crystal	symmetry	system	functional	remark	result
Cs4RuO4	I4/m	(001) surface, 5.9 Å film	r2SCAN+D3(BJ)-ATM	not the ground state	net moment 0.22 μB per atom
Pb2CdO2I2	C2/m	-	r2SCAN+rVV10	without LO-TO splitting	top optical phonon 427 cm⁻¹
Nd2ZrSe5	Pnma	-	r2SCAN meta-GGA	-	volume 24.6 Å³ per atom
Sr2SBr2	C2/m	-	PET-MAD-S 1.6+D3(BJ) (machine-learned potential)	-	volume 32.3 Å³ per atom
Zr4AsN4Br2	R-3m	-	r2SCAN+D4	-	net moment 0.00 μB per atom
Tl2Ca3F8	C2/m	-	r2SCAN+rVV10	-	energy above hull 128 meV/atom; cohesive energy 4.84 eV/atom; density 4.49 g/cm³; formation energy with spin-orbit coupling -3.393 eV/atom
IrGa3	P4_2/mnm	holes	HSE06 with spin–orbit coupling	-	Seebeck coefficient at 600 K (doping 1e+18 per cm³) 31 μV/K; Seebeck coefficient at 600 K (doping 1e+19 per cm³) 45 μV/K; Seebeck coefficient at 600 K (doping 1e+20 per cm³) 138 μV/K; Seebeck coefficient at 600 K (doping 1e+21 per cm³) 115 μV/K
Si(111) with a Pd2Ge overlayer	-	-	r2SCAN with HSE06 band edges	-	electron barrier 0.55 eV; hole barrier 0.57 eV